Computed values

PET-MAD-S 1.6 (machine-learned potential) predicts that Rb2SiH6 in Fm-3m, No. 225 has a unit-cell volume of 534.2 Å³ and a number of formula units Z of 4.
GGA-PBE predicts that hafnium vanadium oxide (HfVO4) in I41md, No. 109 has a cell volume (24 atoms) of 273.8 Å³.
GGA-PBEsol gives intermetallic CsRb3Cu2Sn2 in Pm, No. 6 a conventional cell volume of 306.3 Å³ and a number of formula units Z of 1.
r2SCAN+D3(BJ) predicts that C2H9N4O4Bi in Cc, No. 9 has a cell volume (80 atoms) of 754.1 Å³.
r2SCANh predicts that Ba16Ag15Sb15PH in Amm2 has a unit-cell volume of 3023 Å³ and a number of atoms in the cell of 96.
PET-OMAD-S+D3(BJ) (machine-learned potential) gives 2H-tin(IV) sulfide a unit-cell volume (Z = 1) of 63.00 Å³.
r2SCAN meta-GGA gives sodalite-type Sr4Al6O12Te a volume of the conventional unit cell (Z = 2) of 828.9 Å³.
r2SCAN meta-GGA gives TiPtSi in Pnma a cell volume (12 atoms) of 177.0 Å³ and a volume per atom of 14.75 Å³.
r2SCAN+rVV10 gives C20H36N4O4P2S4 in P-1, No. 2 a unit-cell volume (Z = 1) of 696.5 Å³ and a volume per atom of 9.950 Å³.
PET-OMAD-S (machine-learned potential) predicts that intermetallic RuOsAl4 in Cmmm, No. 65 has a unit cell volume of 164.7 Å³ and a number of formula units Z of 2.
HSE06 hybrid DFT predicts that intermetallic Pt9Cd2In in P-3m1, No. 164 has a cell volume (Z = 1) of 192.0 Å³.
r2SCAN meta-GGA predicts that Ir8Ni in I4/mmm has a unit cell volume (18 atoms) of 249.7 Å³ and a volume per atom of 13.87 Å³.
GGA-PBEsol gives intermetallic TaMoCo4Al2 in P4/mmm, No. 123 a unit-cell volume (8 atoms) of 100.2 Å³.
BEEF-vdW gives jadarite (NaLiHSiB3O8) a unit-cell volume of 615.6 Å³, a number of atoms in the cell of 60 and a volume per atom of 10.26 Å³.
HSE06+D3 predicts that dinickel boride in I4/mcm, No. 140 has a unit-cell volume of 98.52 Å³ and a number of atoms in the cell of 12.
GGA-PBEsol gives intermetallic SrCaRhGa in R3m, No. 160 a conventional cell volume (hexagonal axes, Z = 3) of 355.8 Å³ and a volume per atom of 29.65 Å³.